Computed values

Compound & Symmetry & System & Theory & Remark & Result & experiment \\
\hline
ZnBaAsF & P4/nmm & temperature: 300 & Boltzmann equation in r²SCAN+rVV10 & - & mean lattice thermal conductivity at 300 K by the Boltzmann equation in r2SCAN 4.77 W/(m K) & - \\
CaKF3 & Pm-3m & - & MS2 & - & volume 17.5 Å³/atom & - \\
RuRhSb2 & P21/c & no spin & r2SCAN & - & density 10.03 g/cm³; cohesive energy 4.58 eV/atom; states at Fermi level 0.152 per eV per atom & - \\
lanarkite-type MoPb2O5 & - & - & PBEsol & - & density 7.10 g/cm³ & density = 7.1 g/cm³ (single crystal) \\
Zn12Ag3IrRh8 & Cmmm & - & r2SCAN & - & bulk modulus 172 GPa & - \\
Al2PAs & P3m1 & (0001) biaxial strain, ε = +2.4% & PBE & - & calculated band gap 1.50 eV & - \\
rutile MnO2 & - & - & r²SCAN+U & - & gain of the lowest order found, collinear or not, over the try's own 1.0 meV per magnetic atom; gain of a non-collinear order with the crystal held 1.2 meV per magnetic atom; angle between the nearest spins that lie on no one line 60 °; gain of a non-collinear order over the lowest collinear one 1.0 meV per magnetic atom; gain of a non-coplanar order over the lowest flat or collinear one 0.0 meV per magnetic atom; lead of the lowest order, collinear or not, over parallel spins 32 meV per magnetic atom & - \\
Ti2NbHfSi4 & Pmmm & (100) biaxial strain, ε = +0.75% & MACE-MPA-0 (machine-learned potential) & - & energy relative to the unstrained cell 1.000 meV/atom; mean in-plane stress, positive in tension 1.335 GPa & - \\
cubic BaF2 & Fm-3m & - & LDA (VWN) & doubtful & hole mass (harmonic mean over directions) 3.478 m_e & - \\
h-MgO & - & -2.4% biaxial strain parallel to (11-20), zero out-of-plane strain & PBE & - & static dielectric constant 6.5 & unstrained MgO (periclase, Fm-3m): static permittivity = 9.8 \\
V2CoNiSi2 & P-4m2 & - & RPBE & doubtful & density of states within about 0.4 eV of the Fermi level 0.717 states/eV per atom; spin polarisation near the Fermi level 44.40 % & - \\
ZnSn2O3 & P21/m & freestanding sheet, 1L nanosheet & r²SCAN+D3(BJ) & doubtful: it relaxed to a cell whose proportions differ from the given one's by over 8% & cleavage energy 0.34 J/m2 & - \\
AlBP2 & R3m & -1.5% biaxial strain parallel to (11-20), zero out-of-plane strain & PBEsol & - & mean distance to the nearest neighbour 2.052 Å; shortest distance from B to its first shell of neighbours 1.945 Å; longest distance from B to its first shell of neighbours 2.097 Å & - \\
GaBNAs & P-6m2 & (0001) biaxial strain, ε = -1% & PET-OMAD-S+D3(BJ) (machine-learned potential) & - & energy relative to the unstrained cell 5.132 meV/atom; mean in-plane stress, positive in tension -5.594 GPa & - \\
Ti3SiCN3 & P4mm & - & r2SCAN & - & formation energy -1.23 eV/atom & - \\
GaBP2 & P-4m2 & - & PBEsol & - & bulk modulus 117 GPa & - \\
4H-Ag & P63/mmc & -1.5% biaxial strain in the (0001) plane & r2SCAN & doubtful & energy relative to the unstrained cell 4.373 meV/atom & - \\
Ti4InN3 & R-3m & - & r²SCAN, from the Fermi surface & - & mean plasma frequency 2.12 eV & - \\
Cu4Zr3Si4 & Immm & - & r2SCAN & - & shear modulus 92.5 GPa; Young's modulus 232 GPa & - \\
SnSe2 & P-3m1 & - & PBE & - & net magnetic moment 0.00 μB/atom & - \\
fluorite-type PtSn2 & Fm-3m & - & PBEsol & - & density 10.67 g/cm³; mean distance to the nearest neighbour 2.796 Å; lattice constant a 6.458 Å; mean distance from the Pt site to its 8 nearest neighbours 2.796 Å & a = 6.43 Å (fluorite type (C1), 298 K) \\
Sm2NiBi4 & P-4m2 & (001) surface & RPBE & on the Sm side of (001), nearest to Sm & energy of CH4's fragments side by side in RPBE 1.24 eV & - \\
SnTiBa2O6 & Fm-3m & (001) biaxial strain, ε = +0.8% & PBEsol & - & lowest optical phonon at the zone centre (negative if imaginary) 112.7 cm⁻¹; mean electronic relative permittivity 5.335; long-wavelength refractive index (mean over directions) 2.310; birefringence (extraordinary less ordinary index) 0.001 & - \\
CuRbTe & Pnma & - & r²SCAN+rVV10 & - & volume 33.5 Å³/atom & - \\
Tb3Ca2Si3 & P63/mcm & - & PBEsol & 4f moments left out & largest atomic moment 0.02 μB; magnetisation 0.01 T; size of the spin polarisation at Fermi level 7 % & - \\
ScLiS2 & I-42d & - & HSE06 & - & formation energy -1.77 eV/atom & - \\
MoWSe2Te2 & Pm & selenium-site iodine (ISe) (site 1 of 4), 25% I-doped & optB88-vdW & doubtful: the average over energy may be far from the value at the Fermi level itself, and can even change the other way & density of states within about 0.4 eV of the Fermi level 0.324 states/eV per atom & - \\
VZr2B6 & R-3m & - & r2SCAN & doubtful: it includes the strain energy of another functional's geometry & energy of mixing from ZrB2 and VB2 in the P6/mmm structure 89.12 meV/atom & - \\
BeIr & Pm-3m & - & PBE & - & bulk modulus 255 GPa & - \\
Rb2B2Se7 & C2/c & - & r²SCAN+rVV10 & - & net magnetic moment 0.00 μB/atom & - \\
Rh2RuRe2 & R3m & - & r2SCAN & - & density 16.05 g/cm³; cohesive energy 6.55 eV/atom; states at Fermi level 1.04 per eV per atom & - \\
VKBr6 & C2/c & - & HSE06 & - & calculated least direct gap 1.01 eV & - \\